Simulation summary

Within r²SCAN+rVV10, Sb4 Y3 Zr1 (space group Cmmm, no. 65) is found to have an absorptive part ε_2 of the interband dielectric function averaged from 800 to 2500 nm of 8.8.
NdCoGe3 (space group I4mm) was studied in DFT (r2SCAN), where its absorptive part ε_2 of the interband dielectric function averaged from 800 to 2500 nm equals 34.
Within DFT (r2SCAN), Al4 Ca1 Pt1 (space group Pmma, no. 51) is found to have an absorptive part ε_2 of the interband dielectric function averaged from 800 to 2500 nm of 18.
hafnium (Hf) (space group Fmm2, no. 42) was studied in DFT (r2SCAN), where its absorptive part ε_2 of the interband dielectric function averaged from 800 to 2500 nm equals 41.
Within DFT (r2SCAN), YIrGa4 (space group Pmma) is found to have an absorptive part ε_2 of the interband dielectric function averaged from 800 to 2500 nm of 24.
Within DFT (r2SCAN), Au4 Cu15 Ge1 (space group P4/mmm, no. 123) is found to have an absorptive part ε_2 of the interband dielectric function averaged from 800 to 2500 nm of 27.
Bi2 P1 Sr2 Y2 (space group I4/mmm, no. 139) was studied in r²SCAN+rVV10, where its absorptive part ε_2 of the interband dielectric function averaged from 800 to 2500 nm equals 6.1.
Cu1 Ge4 Sr2 Zn3 (space group P4̄m2, no. 115) was studied in DFT (r2SCAN), where its absorptive part ε_2 of the interband dielectric function averaged from 800 to 2500 nm equals 25.
Within r²SCAN+rVV10, Bi3 Sc4 Se1 (space group Cmmm, no. 65) is found to have an absorptive part ε_2 of the interband dielectric function averaged from 800 to 2500 nm of 11.
Within DFT (r2SCAN), Ge5 Ru3 Tm2 (space group Ibam, no. 72) is found to have an absorptive part ε_2 of the interband dielectric function averaged from 800 to 2500 nm of 23.
V4WCr3 (space group Pmmm) was studied in DFT (r2SCAN), where its absorptive part ε_2 of the interband dielectric function averaged from 800 to 2500 nm equals 29.
Within DFT (r2SCAN), Au6 Pd2 Ti1 (space group C2/m, no. 12) is found to have an absorptive part ε_2 of the interband dielectric function averaged from 800 to 2500 nm of 39.
Fe1 Ge1 Ir4 Zn2 (space group P4/mmm, no. 123) was studied in DFT (r2SCAN), where its absorptive part ε_2 of the interband dielectric function averaged from 800 to 2500 nm equals 21.
Within DFT (r2SCAN), Ti4Ir5Al (space group P4/mmm) is found to have an absorptive part ε_2 of the interband dielectric function averaged from 800 to 2500 nm of 28.
Ir2ZnB (space group P63/mmc) was studied in DFT (r2SCAN), where its absorptive part ε_2 of the interband dielectric function averaged from 800 to 2500 nm equals 17.
Within DFT (r2SCAN), Sc3AlN (space group Cmmm) is found to have an absorptive part ε_2 of the interband dielectric function averaged from 800 to 2500 nm of 20.
Ag2 Pt1 Y1 (space group I4/mmm, no. 139) was studied in DFT (r2SCAN), where its absorptive part ε_2 of the interband dielectric function averaged from 800 to 2500 nm equals 14.
As2 Ca1 Rh1 (space group P4/nmm, no. 129) was studied in DFT (r2SCAN), where its absorptive part ε_2 of the interband dielectric function averaged from 800 to 2500 nm equals 26.
In7 Pt2 Zr1 (space group I4/mmm, no. 139) was studied in DFT (r2SCAN), where its absorptive part ε_2 of the interband dielectric function averaged from 800 to 2500 nm equals 26.
Within DFT (r2SCAN), TaV2Co5 (space group I4/mmm) is found to have an absorptive part ε_2 of the interband dielectric function averaged from 800 to 2500 nm of 30.
Al1 V2 W1 (space group P4/mmm, no. 123) was studied in DFT (r2SCAN), where its absorptive part ε_2 of the interband dielectric function averaged from 800 to 2500 nm equals 37.
Au3 Cu1 Ge4 La2 (space group P4̄m2, no. 115) was studied in DFT (r2SCAN), where its absorptive part ε_2 of the interband dielectric function averaged from 800 to 2500 nm equals 28.
Au1 Rh1 Se3 Sn1 (space group Cmcm, no. 63) was studied in DFT (r2SCAN), where its absorptive part ε_2 of the interband dielectric function averaged from 800 to 2500 nm equals 18.
Within r²SCAN+rVV10, Ta2 Te6 W1 (space group C2/m, no. 12) is found to have an absorptive part ε_2 of the interband dielectric function averaged from 800 to 2500 nm of 13.